Formula  Space group  Method  Result
hexagonal Ti2SnN  P63/mmc  DFT-r2SCAN  unit cell volume 115.9 Å³; number of atoms in the cell 8
monoclinic Ca8Mn8ZrSi7O32  Cm  DFT-HSE06  unit cell volume 1460 Å³; number of atoms in the cell 112
monoclinic C4O2N4S2  C2/m  PBE+D3  unit cell volume 346.1 Å³; number of atoms in the cell 24; volume per atom 14.42 Å³
orthorhombic RuPd3Ir2Si3  Amm2  DFT-r2SCAN  unit cell volume 253.4 Å³; number of formula units Z 2
hexagonal WVS2Se2  P-6m2  HSE06+D3(BJ)  unit cell volume (6 atoms) 106.0 Å³
trigonal ZrNb2MoN4  P3m1  DFT-PBEsol  unit cell volume (8 atoms) 84.54 Å³
monoclinic K2InCr2HfSe8  C2  DFT-r2SCAN  unit cell volume (Z = 2) 776.7 Å³; volume per atom 27.74 Å³
Zr2N  P42/mnm  DFT-HSE06  unit cell volume (6 atoms) 95.56 Å³